First-principles data

r2SCAN meta-GGA run on Nb3W(PO4)6 in R3 finished: net moment per formula unit = 3.00 μB
r²SCAN+rVV10 run on Cs2Fe5O8 in P3m1 finished: net magnetic moment = 0.00 μB per formula unit
r²SCAN+rVV10 run on Ba8Se3S4 in C2/m finished: magnetic moment = 0.92 μB per formula unit
r2SCAN meta-GGA run on PtCuAl4 in P4/mmm finished: magnetic moment = 0.00 μB per formula unit
r²SCAN+D3 run on RbAuCl3 in I4/mmm finished: net moment = 0.00 μB/formula unit
r2SCAN meta-GGA run on KFeH3 in P63/mmc (remark: the magnetic order is undecided) finished: total spin moment = 2.18 μB per formula unit
r²SCAN+U run on KNi2O4 in P2_1/m (remark: the magnetic order is undecided) finished: total spin moment = 1.00 μB/formula unit
r²SCAN+U run on CuMn2AlO6 in C2/c finished: total magnetic moment = 0.00 μB/formula unit
r2SCAN meta-GGA run on Na2Fe5O7 in C2 finished: magnetic moment per formula unit = 0.00 μB
vdW-DF run on Fe2PtPd in P4/mmm finished: net magnetic moment = 6.66 μB per formula unit
r²SCAN+U run on LiMnVO4 in Cmcm finished: magnetic moment = 0.00 μB/formula unit
r2SCAN meta-GGA run on potassium dichloroargentate(I) in Pmn2_1 finished: magnetic moment per formula unit = 0.00 μB
r2SCAN meta-GGA run on Ni2Cu3Pt3Al2 in Pm (remark: another spin order may be lower) finished: magnetic moment per formula unit = 1.59 μB
r²SCAN+D4 run on copper aluminium ditelluride in P-42m finished: net magnetic moment = 0.00 μB/formula unit
DFT (PBEsol) run on Li5Sc6Mg2Al5 in P4/mmm finished: total magnetization per formula unit = 0.00 μ_B
r2SCAN meta-GGA run on BaW4Al2B4 in I-42m finished: net magnetic moment = 0.00 μB per formula unit
DFT (PBEsol) run on FeCo3 in Pmm2 (remark: another spin order may be lower) finished: magnetic moment = 7.01 μB/formula unit
r2SCAN meta-GGA run on Fe2Pd3Pt2 in C2/m finished: magnetic moment = 8.38 μB/formula unit
r2SCAN meta-GGA run on Ca6Cr2N6H in R-3 finished: total spin moment per formula unit = 0.00 μB
r2SCAN meta-GGA run on SrHfV2MoO11 in Cc finished: net magnetic moment = 0.00 μB/formula unit
r²SCAN+U run on PdCrF6 in R-3 finished: net magnetic moment = 0.00 μB/formula unit
DFT (PBE) run on thortveitite-type Sc2Ge2O7 in C2/m finished: total spin moment per formula unit = 0.00 μB
r2SCAN meta-GGA run on Sc2PdIn8 in P4/mmm finished: magnetic moment per formula unit = 0.00 μB
r2SCAN meta-GGA run on GeSiS3 in P21/c finished: total magnetic moment = 0.00 μB/formula unit